Simulation summary

compound & symmetry & method & result \\
\hline
BaCu$_{2}$Si$_{2}$ & I4/mmm & r2SCAN & Bader partial charge averaged over Ba sites 1.20 e; Bader partial charge averaged over Cu sites -0.17 e; Bader partial charge averaged over Si sites -0.42 e \\
PtAuF$_{6}$ & P-1 & r2SCAN & Bader partial charge averaged over Pt sites 2.04 e; Bader partial charge averaged over Au sites 1.30 e; Bader partial charge averaged over F sites -0.56 e \\
Fe$_{4}$P$_{6}$ON$_{12}$ & I-43m & r2SCAN & Bader partial charge averaged over Fe sites 1.35 e; Bader partial charge averaged over P sites 3.64 e; Bader partial charge averaged over O sites -1.37 e; Bader partial charge averaged over N sites -2.15 e \\
NiCuAuZn & F-43m & r2SCAN & Bader partial charge averaged over Ni sites 0.07 e; Bader partial charge averaged over Cu sites 0.18 e; Bader partial charge averaged over Au sites -0.65 e; Bader partial charge averaged over Zn sites 0.40 e \\
C$_{7}$H$_{4}$N$_{3}$OTl & P2$_{1}$/c & r2SCAN+rVV10 & Bader partial charge averaged over Tl sites 0.79 e; Bader partial charge averaged over C sites 0.38 e; Bader partial charge averaged over O sites -0.69 e; Bader partial charge averaged over N sites -1.03 e; Bader partial charge averaged over H sites 0.09 e \\
CaLa$_{5}$In$_{4}$ & P4/mmm & r2SCAN & Bader partial charge averaged over La sites 0.90 e; Bader partial charge averaged over In sites -1.28 e \\
keutschite (AgCu$_{2}$AsS$_{4}$) & - & r2SCAN & Bader partial charge averaged over Ag sites 0.45 e; Bader partial charge averaged over Cu sites 0.57 e; Bader partial charge averaged over As sites 1.05 e; Bader partial charge averaged over S sites -0.66 e \\
LuV$_{2}$Al$_{20}$ & Fd-3m & r2SCAN & Bader partial charge averaged over Lu sites 1.44 e; Bader partial charge averaged over V sites -0.46 e; Bader partial charge averaged over Al sites -0.03 e \\
C$_{6}$H$_{10}$N$_{3}$O$_{6}$PZn & P-1 & r2SCAN+rVV10 & Bader partial charge averaged over Zn sites 1.36 e; Bader partial charge averaged over C sites 0.67 e; Bader partial charge averaged over P sites 3.88 e; Bader partial charge averaged over O sites -1.44 e; Bader partial charge averaged over N sites -1.28 e; Bader partial charge averaged over H sites 0.32 e \\
Sn$_{4}$(C$_{2}$O$_{4}$)(PO$_{4}$)$_{2}$ & P2$_{1}$/c & r2SCAN & Bader partial charge averaged over Sn sites 1.50 e; Bader partial charge averaged over C sites 1.75 e; Bader partial charge averaged over P sites 3.87 e; Bader partial charge averaged over O sites -1.44 e \\
CaNi2Al3 & Cmcm & r2SCAN & Bader partial charge averaged over Ca sites 1.33 e; Bader partial charge averaged over Ni sites -2.39 e; Bader partial charge averaged over Al sites 1.15 e \\
CsNa$_{2}$NpO$_{5}$ & Immm & r2SCAN & Bader partial charge averaged over Cs sites 0.86 e; Bader partial charge averaged over Na sites 0.89 e; Bader partial charge averaged over Np sites 2.87 e; Bader partial charge averaged over O sites -1.10 e \\
KTl$_{3}$In$_{2}$I$_{6}$ & C2/m & r2SCAN+rVV10 & Bader partial charge averaged over K sites 0.82 e; Bader partial charge averaged over Tl sites 0.59 e; Bader partial charge averaged over In sites 0.63 e; Bader partial charge averaged over I sites -0.64 e \\
BaPdZn$_{2}$ & R3m & r2SCAN & Bader partial charge averaged over Ba sites 1.19 e; Bader partial charge averaged over Pd sites -1.01 e; Bader partial charge averaged over Zn sites -0.09 e \\
NaCuCrSe$_{3}$ & P2$_{1}$/m & r2SCAN & Bader partial charge averaged over Na sites 0.87 e; Bader partial charge averaged over Cu sites 0.39 e; Bader partial charge averaged over Cr sites 1.25 e; Bader partial charge averaged over Se sites -0.84 e \\
Ba$_{3}$Ga$_{3}$N$_{5}$ & C2/c & r2SCAN & Bader partial charge averaged over Ba sites 1.42 e; Bader partial charge averaged over Ga sites 1.46 e; Bader partial charge averaged over N sites -1.73 e \\